{"compound": "intermetallic PdAu₆Zn", "space_group": "I4/mmm", "method": "r2SCAN", "mean Bader basin volume V_Bader of Pd [Å3]": 15.8, "mean Bader basin volume V_Bader of Au [Å3]": 17.8, "mean Bader basin volume V_Bader of Zn [Å3]": 11.2}
{"compound": "intermetallic FeNi₃", "space_group": "P-6m2", "method": "r2SCAN", "free-carrier plasma energy without interband screening [eV]": 6.58, "minimum Drude plasma frequency over polarization directions [eV]": 5.57, "lowest plasmon excitation energy [eV]": 9.83, "plasmonic quality factor −ε_1/ε_2 at 633 nm": 0.56, "solar absorptance at zero transmittance [%]": 30, "light transmittance τ_v of a 10 nm layer [%]": 19}
{"compound": "Ba₃TeO₄Cl₂", "space_group": "Amm2", "method": "r2SCAN", "formation energy relative to the convex hull [meV/atom]": 35, "atomization energy per atom [eV atom⁻¹]": 4.76, "theoretical density [g/cm3]": 4.84, "formation energy per atom including spin-orbit coupling [eV atom⁻¹]": -2.524}
{"compound": "Na3Pu2HfSe6", "space_group": "C2/m", "method": "r²SCAN+rVV10", "Pu 6d partial density of states at the Fermi level per eV per Pu atom": 0.26, "Pu 5f partial density of states at the Fermi level per eV per Pu atom": 2.30, "Hf 5d partial density of states at the Fermi level per eV per Hf atom": 0.74, "Se 4p partial density of states at the Fermi level per eV per Se atom": 0.040}
{"compound": "KLiS", "space_group": "P63/mmc", "system": "Cl substituting for S, 1 in 8", "method": "PBEsol", "energy of substitution [eV]": 0.88}
{"compound": "cesium uranium oxide Cs₂U₂O₇", "space_group": "C2/m", "method": "r2SCAN", "ε_inf": 3.71, "vibrational part of the static dielectric constant": 9.03, "refractive index (RI)": 1.93, "double refraction": 0.252, "below-gap reflectance": 0.100, "electronic polarizability α_e [Å³ per formula unit]": 24.8}
{"compound": "ZrOTe", "space_group": "P4/nmm", "system": "fluorine-on-tellurium substitution (F_Te)", "method": "DD-RSH-CAM", "remark": "further charges may be stable", "trap level E_t − E_v (+/0) [eV]": 1.26, "trap depth E_c − E_t (+/0) [eV]": 0.04}
{"compound": "CrPd5Cu4", "space_group": "P4/mmm", "method": "r2SCAN", "unscreened plasma frequency [eV]": 2.97, "rms Fermi velocity ⟨v_F²⟩^(1/2) [×10⁵ m/s]": 3.37, "product of electrical resistivity ρ and carrier mean free path λ [×10⁻¹⁶ Ω m²]": 22.3, "minimum plasma frequency [eV]": 2.88, "max. plasma freq. [eV]": 3.14, "figure of merit ρλ along the optimal transport axis [×10⁻¹⁶ Ω m²]": 22.0}
{"compound": "intermetallic V₃Cr", "space_group": "Immm", "system": "(010) facet, 6.2 Å film", "method": "r2SCAN", "density of states within about 0.2 eV of the Fermi energy [states/eV per atom]": 1.379}
{"compound": "barium strontium magnesium sulfide Ba₂SrMgS₄", "space_group": "P2/m", "method": "HSE06", "V/N [Å^3/atom]": 27.4}
{"compound": "NiGe(BO₃)₂", "space_group": "R-3", "method": "r²SCAN+U", "V_zz at the O nucleus [×10²¹ V/m²]": -9.73, "(V_xx − V_yy)/V_zz at the O site": 0.60, "magnitude of the O quadrupole coupling constant [MHz]": 6.02, "highest pure quadrupole resonance frequency of oxygen [MHz]": 1.70}
{"compound": "KClF6", "space_group": "R-3m", "method": "HSE06+BSE", "binding energy of the first direct exciton [eV]": 2.781, "lowest bright exciton energy [eV]": 2.525}
{"compound": "CSi₅", "space_group": "R32", "system": "-1% biaxial strain in the (0001) plane", "method": "GFN1-xTB (tight binding)", "V/N [Å^3/atom]": 17.3}
{"compound": "anti-ThCr2Si2-type Gd₂BiO₂", "system": "+2% biaxial strain in the (001) plane", "method": "CHGNet 0.3.0 (machine-learned potential)", "V/N [Å^3/atom]": 21.3}
{"compound": "wurtzite SiC", "system": "+2.25% shear strain between [11-20] and [1-100]", "method": "PBEsol", "strain energy E_s [meV/atom]": 3.205, "shearing stress [GPa]": 4.414}
{"compound": "strontium lanthanum ruthenium oxide Sr₂LaRuO₆", "space_group": "P-1", "method": "PBEsol+DMFT", "remark": "not the ground state", "highest long-lived on-site d-electron moment in the paramagnetic (PM) phase [Bohr magnetons]": 2.432, "max. d-shell μ_inst [Bohr magnetons]": 2.735}
{"compound": "patronite VS4", "space_group": "C2/c", "method": "r²SCAN+rVV10", "upper limit of the phonon spectrum [cm^-1]": 573, "average phonon frequency ⟨ω⟩ [cm^-1]": 270, "Debye temperature θ_D from the average phonon frequency [K]": 518, "maximum phonon gap width Δω_max [cm^-1]": 140, "zero-point energy (ZPE) [meV/atom]": 50.2, "specific heat capacity at constant volume c_V (T = 298 K) [kJ/(kg K)]": 0.591}
{"compound": "La3GaSi2", "space_group": "Pnma", "method": "r2SCAN", "V_zz at the Ga nucleus [×10²¹ V/m²]": -4.07, "(V_xx − V_yy)/V_zz at the Ga site": 0.10, "magnitude of the Ga quadrupole coupling constant [MHz]": 16.8, "highest pure quadrupole resonance frequency of gallium [MHz]": 8.43}
{"compound": "La2HfIn9", "space_group": "P4/mmm", "system": "Hf and La on each other's sites, charge: 0", "method": "r2SCAN", "close anti-site pair energy [eV]": 0.41}
{"compound": "AsSe₂", "space_group": "C2", "method": "r²SCAN+rVV10 and r²SCAN", "wavenumber ν̃ of the most intense IR line [cm^-1]": 212, "infrared intensity I_IR of the strongest IR-active phonon [km/mol]": 138, "total IR intensity [km/mol]": 426, "highest polar longitudinal optical phonon frequency [cm^-1]": 279}
{"compound": "intermetallic TiPd₆Au₂", "space_group": "Fmmm", "method": "r2SCAN", "total DOS at the Fermi energy calculated with SOC [per eV per atom]": 0.44}
{"compound": "MnO(SeO₄)", "space_group": "C2/c", "system": "at 300 K", "method": "r²SCAN+U", "third-order anharmonic force in classically sampled thermal configurations as a percent of the harmonic force": 16, "% of heat-carrying phonon scattering from 4ph processes": 11, "tunnelling contribution as a percentage of thermal conductivity": 4}
{"compound": "lanthanum protactinium platinum germanide LaPaPt₂Ge₂", "space_group": "P-3m1", "method": "r2SCAN", "unscreened plasma frequency [eV]": 1.50, "rms Fermi velocity ⟨v_F²⟩^(1/2) [×10⁵ m/s]": 2.48, "product of electrical resistivity ρ and carrier mean free path λ [×10⁻¹⁶ Ω m²]": 55.8, "minimum plasma frequency [eV]": 0.93, "max. plasma freq. [eV]": 1.71, "figure of merit ρλ along the optimal transport axis [×10⁻¹⁶ Ω m²]": 44.1}
{"compound": "francium gold neptunium telluride FrAuNpTe₃", "space_group": "Cmcm", "method": "r²SCAN+rVV10", "net magnetic moment μ [μ_B/atom]": 0.00}